compound	space group	functional	ε′(633 nm)	imaginary part of the dielectric function at 633 nm
Ag6AuSn	P-6m2	r2SCAN meta-GGA	-19	12
monoclinic Y2Rh2Cu	C2/c	r2SCAN meta-GGA	2.5	21
tetragonal ScNbFe2	P4/mmm	r2SCAN meta-GGA	2.8	24
tetragonal Pt5ZnAs	P4/mmm	r2SCAN meta-GGA	-9.6	40
trigonal LaRhPdSn	P-3m1	r2SCAN meta-GGA	-0.85	12
orthorhombic Pd3InO6	Cmmm	r2SCAN meta-GGA	12	11
triclinic AgGa6Al	P-1	r2SCAN meta-GGA	-32	33
hexagonal Mg14GaAl	P-6m2	r2SCAN meta-GGA	-34	13
monoclinic Sc4SiSeS2	P2/m	r2SCAN meta-GGA	4.1	9.7
AgSn3Se6	R3	r2SCAN+rVV10	12	8.5
trigonal Sr3Mn2GaO9	P-3m1	r2SCAN+U	7.0	1.5
tetragonal MgTi2Ir2CuAl2	P-4m2	r2SCAN meta-GGA	18	26